[HSE] Li2MgSiO4 (I-4): computed band gap = 6.8 eV
[PET-OMAD-S (machine-learned potential)] Zn2SO (P-4m2): compression modulus = 101 GPa
[r2SCANh] RbK5Na4Lu14O26 (Pm): magnetic moment = 0.0 μ_B/atom
[PET-OMat-S+D3(BJ) (machine-learned potential)] ordered InSe0.5S0.5 (P-3m1), freestanding sheet, 2 ML: cleavage energy = 0.3 J/m^2
[GGA-PBEsol] Ta2MoN3 (P-6m2): density of states within about 0.2 eV of the Fermi energy = 0.385 states/eV per atom, Voigt–Reuss–Hill shear modulus = 205.9 GPa, Young's modulus (Voigt–Reuss–Hill average) = 519.7 GPa, C11 = 642.4 GPa, C12 = 188.3 GPa, C13 = 217.2 GPa
[Boltzmann equation in PET-MAD, on a structure that the potential relaxed and DFT didn't] BaInSnP2 (P-3m1), temperature: 300: relative coherence contribution to the lattice thermal conductivity at 300 K (BTE, machine-learned potential) = 2 %, proportion of heat-carrying phonon scattering due to 4-phonon interactions at 300 K (Peierls-Boltzmann equation, machine-learning force field) = 13 %, MLIP-BTE mean free path Λ50 at 50% thermal conductivity accumulation at 300 K = 37.2 nm
[r2SCAN+rVV10] Cs2CaYBr6 (R3m): crystallographic density Dx = 4.06 g/cm^3, energy above the convex hull of competing phases = 43 meV per atom, cohesive energy Ec = 3.80 eV per atom
[r²SCAN] KFeAs2 (Cm): highest magnetic moment on any atom = 2.95 μ_B, volume magnetization μ0M = 0.00 T, magnitude of the spin polarisation of the Fermi-level density of states = 0.0 %, energy of the lowest non-ferromagnetic order relative to the ferromagnetic state = -330 meV per magnetic atom
[r2SCAN+rVV10 with independent particles and HSE06's gap, where absorption reaches 1 per μm] Ra2ZrSe4 (I4/mmm), gap: HSE06, wavelength: 589, thickness: 500 (remark: by direct transitions alone, 0.16 eV above the indirect gap): photon energy at which the absorption coefficient reaches 1 μm⁻¹ = 1.21 eV
[r²SCAN] rock-salt HfC, 16 GPa: dimensionless electron–phonon coupling λel-ph = 0.162, mean free path of electrons at 300 K = 31.36 nm
[r2SCAN, harmonic] Ce3Pt3Sb4 (I-43d): edge wavenumber ratio ν_high/ν_low for the first gap in the r2SCAN lattice vibration spectrum (1 in the absence of a gap) = 1, maximum phonon wavenumber at the r2SCAN level = 170 cm⁻¹, r2SCAN frequency of the lowest optical mode at Γ (negative values denote imaginary frequencies) = 58 cm⁻¹, average vibrational frequency of Sb (r2SCAN) = 124 cm⁻¹, RMS displacement of Sb along one axis at 298 K (r2SCAN) = 0.08 Å, RMS displacement of Sb along one axis at 0 K (r2SCAN) = 0.0359 Å
[GGA-PBE] NaPdF4 (P21/c): crystallographic density Dx = 3.95 g/cm^3, energy above the convex hull of competing phases = 2 meV per atom, cohesive energy Ec = 3.40 eV per atom, DOS at the Fermi level = 0.23 per eV per atom
[GGA-PBEsol] alpha-quartz SiO2 (P3121), biaxially strained by +1% in the (0001) plane (remark: doubtful): mean κ_lat (T = 300 K) = 4.182 W/m·K, κL along the c axis at 300 K = 5.624 W/m·K, Tr(κL)/3 at 300 K with zero isotopic mass variance = 4.191 W/m·K [expt.: unstrained SiO2 (low-quartz, P3121): thermal conductivity = 7.6 W/(m K) (298 K, average over crystal directions); unstrained SiO2 (α-quartz, P3121): thermal conductivity = 10.4 W/(m K) (single crystal, along c, 300 K)]
[PBEsol+DMFT at 600 K, paramagnetic] ScTiO3 (R3c), double counting: following, kelvin: 600: band gap of the paramagnetic state from DMFT = 0.0 eV, mass renormalisation factor within DMFT = 3.1, linear specific-heat coefficient γ (DMFT, per f.u.) = 38.2 mJ/(mol K²), maximum single-axis long-lived local moment of the paramagnetic phase from DMFT = 0.8 μ_B, largest single-axis instantaneous local moment from dynamical mean-field theory = 1.33 μ_B
[HSE] La4O5Cl2 (R-3m): computed Eg^dir = 5.45 eV
[PET-OMAD-S (machine-learned potential)] TaRuN (P4/nmm) (remark: without LO-TO splitting): maximum zone-center phonon frequency (no LO-TO splitting) = 588 cm⁻¹
[isotropic Eliashberg theory in PBEsol] LaScS2 (R-3m): superconducting critical temperature Tc from the isotropic Eliashberg equations = 0.1 K
[GGA-PBE] HfNiGe (F-43m), biaxially strained by -2.4% in the (001) plane: average volume per atom = 16 Å³ per atom
[DD-r2SCANH with spin-orbit coupling] HfSnS3 (Cmc21): computed band gap = 1.9 eV
[r²SCAN] NaCuMgTe2 (R3m): magnetic moment = 0.0 μ_B/atom
[r²SCAN] LaAl2 (P6/mmm): crystallographic density Dx = 4.15 g/cm^3, energy above the convex hull of competing phases = 26 meV per atom, cohesive energy Ec = 4.22 eV per atom, DOS at the Fermi level = 0.53 per eV per atom [expt.: LaAl2 (Fd-3m): density = 4.74 g/cm³ (X-ray density)]
[r2SCAN+U] RbAgNi2F6 (P4/mmm): highest magnetic moment on any atom = 1.74 μ_B, volume magnetization μ0M = 0.00 T, energy of the lowest non-ferromagnetic order relative to the ferromagnetic state = -70.6 meV per magnetic atom
[r2SCAN+rVV10] ZrTi2Pt (P42/mmc): E_f = -0.6 eV per atom
[GGA-PBEsol] L11 PtCu (R-3m), +4.5% uniaxial strain along [0001] (remark: without LO-TO splitting): maximum zone-center phonon frequency (no LO-TO splitting) = 208 cm⁻¹